{"formula": "Si3H2S", "sg": "C2/m", "xc": "r²SCAN", "mean electron mass [electron masses]": 0.52}
{"formula": "MgCl2", "sg": "No. 62", "xc": "r²SCAN", "calculated band gap [eV]": 6.11, "experiment": "MgCl2 (R-3m): band gap 9.2 eV"}